Simulation summary

Ag3PS4 (silver tetrathiophosphate) [P-43m, No. 215]
functional: SOGGA11
unit cell volume: 196.3 Å³
number of formula units Z: 1

AlCuPt [Imma, No. 74]
functional: PET-OMat-S (machine-learned potential)
unit cell volume (12 atoms): 178.6 Å³

quadruple perovskite Ru4Cu3NdO12
functional: r²SCAN+U
cell volume V (Z = 2): 418.8 Å³
volume per atom: 10.47 Å³

AlOs4Si3 [Im-3m, No. 229]
functional: r2SCAN
unit cell volume (Z = 2): 204.2 Å³

CuHfSn [P63mc]
functional: PET-OMat-S (machine-learned potential)
unit cell volume (Z = 2): 112.4 Å³

VTa3C4 [C2/m, No. 12]
functional: PET-OMat-S (machine-learned potential)
unit cell volume (Z = 2): 172.3 Å³

SnGa2Ta5 [Fmmm, No. 69]
functional: r2SCAN
volume of the unit cell: 1110 Å³
number of formula units Z: 8

Al5In3As8 [P3m1, No. 156]
functional: PBEsol
unit-cell volume: 397.0 Å³
number of formula units Z: 1